First-principles data

According to r²SCAN, Ac2SH4 (R-3m) has a unit cell volume (hexagonal axes) of 349.9 Å³ and a number of atoms in the cell of 21.